DFT results

tetragonal Sr2AuSn in P4/mmm, tetragonal by DFT-r2SCAN => shear modulus 23.1 GPa, Young's modulus 58.0 GPa, Poisson ratio 0.26, density 6.76 g/cm³, hydrostatic bulk modulus 39.6 GPa, universal anisotropy index 0.07
NaLa2CoO6 in P21/c by r²SCAN+U => theoretical least direct gap 1.09 eV
orthorhombic BaIn2Te4 in Cccm, orthorhombic by r²SCAN+rVV10 => percent change of axes for 1 percent of volume (a) 0.22, percent change of axes for 1 percent of volume (b) 0.38, percent change of axes for 1 percent of volume (c) 0.40
hexagonal SrZr6O2F22 in P6_3mc, hexagonal, chlorine substitutional on oxygen (ClO), site 2b at 1/3 2/3 0.35 by r²SCAN with HSE06 band edges (remark: The perfect crystal gains by a distortion that a defect or a carrier set off in another calculation, so it is probably unstable at 0 K, and these numbers are for the undistorted form) => unpaired electrons (charge +1) 0.00, unpaired electrons (charge 0) 1, unpaired electrons (charge -1) 0.00